Computed values

According to r²SCAN+rVV10, MnSe5 in P2/m has an exfoliation energy of 20.5 meV/Å², an exfoliation energy of 79 meV/atom, a layer ionisation energy of 5.70 eV and a layer electron affinity of 5.03 eV.